Simulation summary

K$_{2}$TiAs$_{2}$O$_{8}$ [P-3, #147] by MPB, on r²SCAN with the gap of HSE06 -> shortest wavelength with anomalous dispersion in a waveguide 817 nm